First-principles data

compound & symmetry & method & magnetic moment [μB/atom] \\
\hline
AcAs & Fm-3m, cubic & LAK & 0.00 \\
PbNb$_2$O$_6$ (lead metaniobate) & C2/c, monoclinic & r2SCAN & 0.00 \\